Simulation summary

compound, space group, method, G [GPa], Young modulus [GPa]
LuAP, Pnma, r2SCAN meta-GGA, 128, 323
Tl2SnF6, P-3m1, r²SCAN+rVV10, 14, 37
NiB4, Pnnm, r2SCAN meta-GGA, 105, 277
CoNi2B2, C2/m, r2SCAN meta-GGA, 116, 304
ZrTi2W2, I4/mmm, DFT (PBE), 61, 161
Na3BS3, R-3c, DFT (PBE), 10.9, 28
WRe2OsN, P6_3mc, r2SCAN meta-GGA, 227, 573
BaMgIn, Pnma, DFT (PBE), 12, 30